Simulation summary

According to r2SCAN with spin–orbit coupling, electrons in Ba2MgAsP [Cmc21] has a highest power factor over relaxation time (with a coefficient of at least 100 microvolt per K, 300 K) of 3.6 ×10¹⁰ W/(m K² s), a highest power factor over relaxation time (with a coefficient of at least 100 microvolt per K, 600 K) of 12 ×10¹⁰ W/(m K² s) and a highest power factor over relaxation time (with a coefficient of at least 100 microvolt per K, 900 K) of 30 ×10¹⁰ W/(m K² s).
At the DFT-r2SCAN level, ZrZnInGa [Pmmm, orthorhombic] shows a unscreened plasma energy of free electrons of 5.72 eV, a least unscreened plasma energy over polarisations of 5.50 eV, a lowest plasmon of 14.16 eV, a sunlight absorbed by an opaque piece of 44 %, a daylight through a 10 nm film of 13 % and a width of hyperbolic range of 0.00 eV.
At the r2SCAN+rVV10 level, C4H12Cu3N20 [P-1, triclinic] shows an electrons per atom (filled shells, H 1s) of 0.6 and a band centre from the valence band top (filled shells, H 1s) of -5.47 eV.
At the DFT-r2SCAN level, SrAu2 [P6/mmm, hexagonal] shows a bulk modulus of 59 GPa.
At the r2SCAN+rVV10 shifted to the HSE06 gap level, Ba3Sn2O7 [Cmmm] shows a refractive index at 589 nm (along a) of 2.01, a refractive index at 589 nm (along b) of 2.02 and a refractive index at 589 nm (along c) of 2.02.
At the DFT-r2SCAN level, BaY15Pt16P16 [Fmm2] shows a net moment of 0.00 μB per atom.
At the DFT-r2SCAN level, ScRhO3 [Pnma, orthorhombic] shows an energy above hull of 22 meV/atom, a cohesive energy of 5.95 eV/atom and a density of 6.27 g/cm³.
At the r2SCAN+U level, LiBi7Ni3SeO24 [P2, monoclinic] shows an energy of formation of -1.03 eV per atom.
According to MACE-MPA-0 (machine-learned potential), Hf4Co [Ibam, orthorhombic] has a lowest optical phonon at the zone centre (negative if imaginary) of 29.76 cm⁻¹.
According to HSE06+D3(BJ), HRhTe2 [Pmn2_1, orthorhombic] has a bulk modulus of 39 GPa.
According to an estimate of Ce³⁺'s light (r2SCAN+U ΔSCF and a learned potential's force constants), LaTeI [Pmmn, orthorhombic] has an estimated Stokes shift of Ce³⁺ of 0.19 eV and an estimated width of each of Ce³⁺'s two emission bands at 300 K of 167 meV.
At the DFT-r2SCAN level, magnesium tetrahydridoborate [F222, orthorhombic] shows a nearest neighbours (B–H) of 1.22 Å and a nearest neighbours (Mg–H) of 2.01 Å.
At the DFT-r2SCAN level, Gd5Ge3C(10-12) [P6_3/mcm, hexagonal] shows a work function of 3.19 eV.
At the DFT-HSE06 level, Rb6InP3S14 [C2/c] shows a calculated least direct gap of 3.06 eV and a calculated band gap with spin-orbit coupling of 3.06 eV.
At the r2SCAN+rVV10 level, Ca2GaSbSe5 [Cmc2_1, orthorhombic] shows a quadrupole coupling size (Sb) of 96.6 MHz and a highest NQR line (Sb) of 28.6 MHz.
At the r2SCAN+rVV10 level, NaSrScCl6 [P-31c, trigonal] shows a nearest neighbours (Sc–Cl) of 2.49 Å, a nearest neighbours (Na–Cl) of 2.83 Å and a nearest neighbours (Sr–Cl) of 2.88 Å.
According to r2SCAN+U, Ca2CrSbO6 [P2_1/m, monoclinic] (calculated at 600 K) has a cubic forces at classical thermal displacements percent of harmonic of 21, a four phonon percent of heat carrying phonons scattering of 14 and a tunnelling percent of conductivity of 21.
According to DFT-r2SCAN, ZrTi2Si [Cmcm, orthorhombic] has a permittivity at 633 nm (ε1) of -0.44 and a permittivity at 633 nm (ε2) of 18.
According to DFT-r2SCAN, SrCaMg2Si2 [P-3m1, trigonal] has a mean Bader basin volume (Sr) of 21.4 Å³, a mean Bader basin volume (Ca) of 14.4 Å³, a mean Bader basin volume (Mg) of 8.2 Å³ and a mean Bader basin volume (Si) of 47.3 Å³.
At the r2SCAN+U level, Sr3CrNb2O9 [P-3m1, trigonal] shows a shear modulus of 102 GPa, a Young's modulus of 257 GPa, a Poisson ratio of 0.26, a density of 5.68 g/cm³, a hydrostatic bulk modulus of 181 GPa and a universal anisotropy index of 0.16.
At the r2SCAN+rVV10 level, orthorhombic Ag3PS4(010) on top of tetragonal RbN3(100) shows a work of separation of 0.39 J/m², a shortest distance across of 2.44 Å and an interface dipole of 1.36 eV.
According to r2SCAN+rVV10, fluorite CaF2(110) on top of bcc Mo(110) (remark: an idealized interface; this method failed its lab check) has an inverse interface capacitance with relaxed ions of -2.3 m²/F and an added equivalent oxide thickness with relaxed ions of -0.8 Å.
At the r2SCAN+rVV10 shifted to the HSE06 gap level, C14H12Br2HgN2O4 [C2/c, monoclinic] shows an onset of direct absorption at 1 per μm of 4.45 eV, a calculated onset above band gap of 0.10 eV, an onset of direct absorption at 10 per μm of 4.62 eV, a direct absorption at 589 nm of 0.00 per μm and an efficiency of an ideal solar cell 0.5 μm thick by direct absorption of 0.0 %.
According to DFT-r2SCAN, Ca2Ni3B6 [Cmmm, orthorhombic] has an interband ε2 (0.5 eV) of 24, an interband ε2 (0.75 eV) of 46, an interband ε2 (1 eV) of 47, an interband ε2 (1.25 eV) of 38, an interband ε2 (1.5 eV) of 26 and an interband ε2 (2 eV) of 17.